r²SCAN run on Cu2TaAl [C2/m] finished: average volume per atom = 13.7 A^3/atom
PET-OMat-S+D3(BJ) (machine-learned potential) run on C9H8BrNS [P-1] (remark: doubtful: the cell's symmetry or starting geometry may have kept it from a lower structure) finished: average volume per atom = 11.4 A^3/atom
GGA-PBEsol run on LiHf2Cl6 [P-31m], pressurized to 2 GPa finished: average volume per atom = 20.0 A^3/atom
r²SCAN run on YMg5Ag6 [P2/m] finished: average volume per atom = 19.2 A^3/atom
r²SCAN+rVV10 run on ZrTe2S [P21/m] finished: average volume per atom = 27.5 A^3/atom
AM05 run on NbVN2 [Pmm2], periodic 3/3 multilayer finished: average volume per atom = 9.5 A^3/atom
GGA-PBEsol run on SbAl4PAs4 [Imm2], pressurized to 2 GPa finished: average volume per atom = 23.4 A^3/atom
GGA-PBEsol run on La3NOSe2 [C2/m] finished: average volume per atom = 23.0 A^3/atom